Task: estimate the r²SCAN result for Sr<sub>2</sub>ScO<sub>3</sub>Cl in P4/nmm, #129.
Answer: E_above_hull 0.0 meV atom⁻¹, cohesive energy per atom 5.82 eV/atom and ρ 4.29 g/cm^3

Q: What does r²SCAN give for Na<sub>2</sub>MnZr<sub>2</sub>S<sub>6</sub> in C2/m, #12?
A: The E_above_hull is 1 meV atom⁻¹, the cohesive energy per atom is 4.76 eV/atom and the ρ is 3.28 g/cm^3.